Computed values

With r2SCAN, we obtain for the MgB(010) surface (space group Cmcm) an E_vac − EF of 3.7 eV.
With r2SCAN, we obtain for HfTiC (space group Pmmn) a wavelength of the dip in R(λ) of 400 nm and a dip reflectivity R_dip of 39 %.
With r2SCAN, we obtain for DyMoO4Cl (space group C2/m) a cV(298 K) of 0.384 J g⁻¹ K⁻¹.
Calculations on M-gadolinium tantalate with r2SCAN yield a principal component of the electric field gradient at the gadolinium site of -7.81 ×10²¹ V/m², a quadrupole asymmetry parameter for gadolinium of 0.97, a magnitude of CQ(Gd) of 240 MHz, a highest NQR transition frequency for Gd of 137 MHz, a principal component of the electric field gradient at the tantalum site of -25.8 ×10²¹ V/m² and a quadrupole asymmetry parameter for tantalum of 0.15.
Calculations on Mg2FeRuGe2 (space group Ibam) with r2SCAN yield a stiffness coefficient c44 of 40.7 GPa, a stiffness coefficient c55 of 47.7 GPa and a stiffness coefficient c66 of 43.9 GPa.
With PET-OMat-S (machine-learned potential), we obtain for Cs2SrZn2S4 (space group C2/m) a ΔHf of -1.3 eV per atom.
Calculations on Na6(XeO6)(O2) (space group P-1) with r2SCAN yield a density ρ of 3.44 g/cm^3 and an E_coh per atom of 2.85 eV per atom.
With PET-OMat-S+D3(BJ) (machine-learned potential), we obtain for an iodine substitutional on selenium (next to 3 Hf) in Hf2ZrS4Se2 (space group P3m1) (1 in 8) a ΔE_sub of 0.1 eV.